Computed values

Formula & Symmetry & Functional & Result \\
\hline
tetragonal HfCu$_{2}$Bi$_{2}$O$_{4}$S$_{2}$ & I4/mmm, tetragonal & r2SCAN meta-GGA & hole mass (in the ab plane) 0.85 m_e; hole mass (along c) 1.8 m_e \\
triclinic Co$_{2}$NaAs$_{3}$O$_{10}$ & P$\bar{1}$, triclinic & r²SCAN+U & hole mass (along b) 14 m_e \\
monoclinic KAuN$_{12}$ & C2/c, monoclinic & r2SCAN meta-GGA & hole mass (at 11° from a) 4.3 m_e; hole mass (along b) 6.7 m_e; hole mass (at 11° from the normal to the ab plane) 13 m_e \\
triclinic Co$_{2}$BaCsBr$_{8}$ & P$\bar{1}$, triclinic & r²SCAN+U+rVV10 & hole mass (at 5° from [101]) 3.6 m_e; hole mass (at 27° from [11−1]) 5.8 m_e; hole mass (at 3° from the normal to the ac plane) 34 m_e \\
tetragonal MnF$_{2}$ & P4$_{2}$/nmc, tetragonal & r²SCAN+U & hole mass (in the ab plane) 8.4 m_e; hole mass (along c) 6.7 m_e \\
Cs3KW2S8 & P-3m1 & r²SCAN+rVV10 & hole mass (in the ab plane) 2.2 m_e; hole mass (along c) 4.9 m_e \\
trigonal TlGeIO$_{6}$ & P312, trigonal & r2SCAN meta-GGA & hole mass (in the ab plane) 1.4 m_e; hole mass (along c) 0.47 m_e \\
C4H6NiO6 & P21/c & r²SCAN+U+rVV10 & hole mass (at 6° from the normal to the ab plane) 3.0 m_e; hole mass (along b) 7.3 m_e; hole mass (at 6° from a) 8.1 m_e \\
Li2CdUSe4 & P2/m & r2SCAN meta-GGA & hole mass (along b) 0.55 m_e; hole mass (at 8° from [101]) 9.9 m_e; hole mass (at 8° from [10−1]) 46 m_e \\
triclinic Ti$_{3}$Ac$_{4}$LiO$_{12}$ & P$\bar{1}$, triclinic & r²SCAN+U & hole mass (at 2° from [110]) 2.2 m_e; hole mass (at 3° from [1−10]) 6.7 m_e \\
C9H18N2O2 & P-1 & r²SCAN+rVV10 & hole mass (at 16° from the normal to the ac plane) 7.9 m_e; hole mass (at 15° from a) 15 m_e \\
trigonal Ga$_{2}$FeF$_{9}$ & P$\bar{3}$m1, trigonal & r²SCAN+U & hole mass (in the ab plane) 1.6 m_e; hole mass (along c) 2.2 m_e \\
C10H10Cl2CuN2 & P21/c & r²SCAN+rVV10 & hole mass (at 4° from c) 7.8 m_e; hole mass (along b) 21 m_e; hole mass (at 4° from the normal to the bc plane) 34 m_e \\
V(PO4)F & P-1 & r²SCAN+U & hole mass (at 12° from [01−1]) 5.7 m_e; hole mass (at 20° from the normal to the bc plane) 9.4 m_e; hole mass (at 18° from [1−1−1]) 28 m_e \\
monoclinic Pu$_{2}$Br$_{2}$F$_{3}$ & C2/m, monoclinic & r2SCAN meta-GGA & hole mass (along a) 6.7 m_e; hole mass (along b) 44 m_e \\
tetragonal AgSbF$_{4}$ & I4$_{1}$md, tetragonal & r2SCAN meta-GGA & hole mass (in the ab plane) 0.47 m_e; hole mass (along c) 3.7 m_e \\